Calculated properties

According to r2SCAN+rVV10, trigonal NbSeO<sub>3</sub>F<sub>3</sub> (space group P3) has a density ρ of 4.08 g/cm³, a ΔE vs. competing phases of -1 meV per atom and a cohesive energy (E<sub>coh</sub>) of 4.90 eV atom⁻¹. At the DFT (r2SCAN) level, half-Heusler SnAuY shows a convex hull distance ΔE<sub>hull</sub> of 0.0 meV per atom, a cohesive energy (E<sub>coh</sub>) of 4.56 eV atom⁻¹, a density ρ of 8.95 g/cm³ and a formation energy per atom including spin-orbit coupling of -0.989 eV atom⁻¹. According to r2SCAN+rVV10, Co (0001) in contact with NiSi<sub>2</sub> (110) (remark: this method failed its lab check) has a work of interfacial separation per unit area of 3.99 J/m2, a work of adhesion W<sub>ad</sub> (at most 2γ_metal) of 3.99 J/m2 and a θ<sub>c</sub> of 55 degrees. According to DFT (r2SCAN), monoclinic ZrO<sub>5</sub>Se (space group C2/c) has a Frohlich constant for electrons of 4.19, a stabilisation energy of the electron polaron of 248 meV and an effective LO phonon energy ħω_LO of 54 meV. According to r2SCAN+rVV10 with HSE06 band edges, a film of MgBe<sub>2</sub>N<sub>2</sub> (0001) on Bi<sub>2</sub>Te<sub>3</sub> (0001) has a valence band offset (MgBe<sub>2</sub>N<sub>2</sub> relative to Bi<sub>2</sub>Te<sub>3</sub>) of 0.0713 eV and a conduction band offset (MgBe<sub>2</sub>N<sub>2</sub> relative to Bi<sub>2</sub>Te<sub>3</sub>) of 5.24 eV. At the r2SCAN with HSE06 band edges level, antisite Cd on the K sublattice in orthorhombic CdK<sub>2</sub>O<sub>2</sub> (space group Pbcn) (defect formation energy minimized over growth conditions) (remark: further charges may be stable) shows a defect formation energy ΔH<sub>D</sub>,q (q = +1, E<sub>F</sub> = E<sub>V</sub>) of -1.51 eV and a defect formation energy ΔH<sub>D</sub>,q (q = -1, E<sub>F</sub> = E<sub>V</sub>) of 3.64 eV. At the DFT (r2SCAN) level, tetragonal ErNi2Ge2 (space group I4/mmm, #139) shows a formation energy of -0.71 eV atom⁻¹. At the r2SCAN+rVV10 level, CuHg2AlTe4 (space group Pmn21) shows a u<sub>rms</sub>(Al) along a at 298 K of 0.123 angstrom, a b-axis RMS displacement of Al at 298 K of 0.122 angstrom, a u<sub>rms</sub> of Al along c at 298 K of 0.118 angstrom, a u<sub>rms</sub>(Te) along a at 298 K of 0.127 angstrom, a b-axis RMS displacement of Te at 298 K of 0.125 angstrom and a u<sub>rms</sub> of Te along c at 298 K of 0.121 angstrom. According to DFT (r2SCAN), Sc3As2 (space group Pnma) has an elastic stiffness C11 of 181 GPa, an elastic stiffness C12 of 49.9 GPa, an elastic stiffness C13 of 63.1 GPa, an elastic stiffness C22 of 164 GPa, an elastic stiffness C23 of 57.6 GPa and an elastic stiffness C33 of 138 GPa. According to DFT (r2SCAN), orthorhombic VYS<sub>3</sub> (space group Pnma) (at a temperature of 600 K) has a cubic force at classical thermal amplitudes (% of harmonic) of 24, a percentage contribution of four-phonon processes to the scattering of heat-carrying phonons of 18 and a wave-like tunneling share of κ<sub>L</sub> in percent of 23. At the DFT (r2SCAN) level, La2Au4GaGe3 (space group P-4m2) shows a cell volume per atom of 20.9 Å3/atom. At the DFT (r2SCAN) level, tetragonal Ag<sub>2</sub>ZrHfGe<sub>4</sub> (space group P4mm) shows a principal component of the electric field gradient at the hafnium site of 2.70 ×10²¹ V/m², an asymmetry parameter of the electric field gradient at Hf of 0.00, an abs(C<sub>Q</sub>) for Hf of 220 MHz, a position of the highest-frequency peak in the hafnium NQR spectrum of 47.2 MHz, a principal component of the electric field gradient at the zirconium site of 2.05 ×10²¹ V/m² and an asymmetry parameter of the electric field gradient at Zr of 0.00. At the DFT (r2SCAN) level, rhombohedral Pd<sub>6</sub>NiSr<sub>2</sub> (space group R-3m) shows a magnetic moment of 0.16 μB per atom. At the r2SCAN+U level, orthorhombic ZnY<sub>2</sub>BaO<sub>5</sub> (space group Pnma) (non-spin-polarized) shows a bulk modulus B of 138 GPa. According to hybrid DFT (HSE06), TlPaO3 (space group Pm-3m) has a calculated direct gap E<sub>g</sub>^dir of 4.20 eV. Experiment gives GeTeSe (α) a density of 5.6 g/cm³. At the r2SCAN+rVV10 level, GeTeSe (space group I41/a) shows a density ρ of 4.17 g/cm³, a ΔE vs. competing phases of 72 meV per atom and a cohesive energy (E<sub>coh</sub>) of 3.19 eV atom⁻¹. At the r2SCAN+rVV10 level, tetragonal MnRbTe<sub>2</sub> (space group I-4m2) shows a Mn-projected spin moment magnitude from a calculation with spin-orbit coupling of 4.14 μB and a total spin mag. moment incl. SO coupling of 4.04 μB per formula unit. According to DFT (r2SCAN), neutral antisite Sc on the Ga sublattice in tetragonal Ga<sub>2</sub>RhSc<sub>3</sub> (space group P4/mmm) (supercell of 24 atoms) has a density of states within about 0.4 eV of the Fermi energy of 0.695 states/eV per atom. According to DFT (r2SCAN), tetragonal InHfRu<sub>2</sub> (space group P4/mmm) has a Ru 4d PDOS at E<sub>F</sub> (states/eV/Ru atom) of 0.64, a Hf 5d PDOS at E<sub>F</sub> (states/eV/Hf atom) of 0.34, an In 5s PDOS at E<sub>F</sub> (states/eV/In atom) of 0.025 and an In 5p PDOS at E<sub>F</sub> (states/eV/In atom) of 0.34. At the DFT (r2SCAN) level, the (100) surface of Np2Co2In (space group P4/mbm) (ending in half a plane of In over Co) shows an E<sub>vac</sub> − E<sub>F</sub> of 3.76 eV. At the DFT (r2SCAN) level, hexagonal Ga<sub>6</sub>Pt<sub>4</sub>Sr (space group P-6m2) shows a principal component of the electric field gradient at the strontium site of -4.07 ×10²¹ V/m², an asymmetry parameter of the electric field gradient at Sr of 0.00, an abs(C<sub>Q</sub>) for Sr of 30.0 MHz and a position of the highest-frequency peak in the strontium NQR spectrum of 5.00 MHz. According to DFT (r2SCAN), tetragonal Mg<sub>2</sub>SrH<sub>6</sub> (space group P4/mmm) has a lattice constant a of 3.782 angstrom and a c-axis length of 7.983 angstrom. According to DFT-PBEsol, the (110) surface of Li2CaGe (space group Fm-3m) (9.3 Å film) has a surface energy γ of 0.78 J/m2. At the DFT (r2SCAN) level, Tl3Ga9O2S13 (space group P-6) shows a u<sub>rms</sub> of S along c at 298 K of 0.151 angstrom and a u<sub>rms</sub>,⊥c(S, 298 K) of 0.119 angstrom. According to DFT (r2SCAN), CaBiO2Cl (space group P21/m) has an average frequency weighted by the Ca partial VDOS of 210 cm⁻¹, an average frequency weighted by the Bi partial VDOS of 114 cm⁻¹, an average frequency weighted by the O partial VDOS of 398 cm⁻¹ and an average frequency weighted by the Cl partial VDOS of 129 cm⁻¹. Measurements on SnGaKSe4 (γ, cubic, Pa-3) find a band gap of 2.1 eV. According to PBE0, orthorhombic SnGaKSe<sub>4</sub> (space group I222) has a calculated direct gap E<sub>g</sub>^dir of 3.54 eV. According to DFT-PBEsol, CrB-type CoY (space group Cmcm) has a lowest optical-branch frequency at the BZ center (negative for an imaginary mode) of 109.1 cm⁻¹. According to r2SCAN+rVV10, the (100) orthorhombic CaKBr<sub>3</sub> surface (space group Pnma) (outermost layer 2 Br, subsurface K, from the bulk band edges) has a surface ionization energy of 7.61 eV. According to DFT (r2SCAN), rhombohedral CuRu<sub>2</sub>Y<sub>4</sub> (space group R-3m) has a principal component of the electric field gradient at the ruthenium site of -0.07 ×10²¹ V/m², an asymmetry parameter of the electric field gradient at Ru of 0.00, an abs(C<sub>Q</sub>) for Ru of 0.785 MHz, a position of the highest-frequency peak in the ruthenium NQR spectrum of 0.235 MHz, a principal component of the electric field gradient at the copper site of 0.26 ×10²¹ V/m² and an asymmetry parameter of the electric field gradient at Cu of 0.00. According to DFT (r2SCAN), rhombohedral InNaO<sub>2</sub> (space group R-3m) has a bandgap pressure coefficient α<sub>P</sub> of 43.6 meV/GPa, a calculated V(dE_g/dV) of -4.44 eV, a calculated volume deformation potential of the minimum direct band gap of -4.85 eV and an inverse volume compressibility of 102 GPa. At the DFT (r2SCAN) level, tetragonal Pd<sub>2</sub>Ge (space group I4/mmm) shows a density of states at the Fermi energy of 0.29 per eV per atom. According to DFT (r2SCAN), WMo3Fe8 (space group P3m1) has a bulk modulus B of 207 GPa.